Simulation summary

PBEsol+SOC predicts that HfTiRu2 [Fm-3m] (remark: doubtful) has a mean magnitude of the group velocity on the Fermi surface of 4.648 10⁵ m/s. r2SCAN+SOC predicts that CuInMgSn [P3m1, no. 156] (remark: doubtful) has a mean magnitude of the group velocity on the Fermi surface of 9.467 10⁵ m/s. LAK gives NiAs-type scandium monotelluride (+2% [1-100] uniaxial strain) (remark: doubtful) a mean magnitude of the group velocity on the Fermi surface of 2.935 10⁵ m/s. TPSS gives AuAgIn2 [P3m1] (at 4 GPa) (remark: doubtful) a mean magnitude of the group velocity on the Fermi surface of 9.716 10⁵ m/s. SCAN+rVV10 gives LiNbPt2 [P4/mmm] (remark: doubtful) a mean magnitude of the group velocity on the Fermi surface of 6.209 10⁵ m/s. DFT-PBEsol gives SrLa2Ag [P4mm] (remark: doubtful) a mean magnitude of the group velocity on the Fermi surface of 2.369 10⁵ m/s.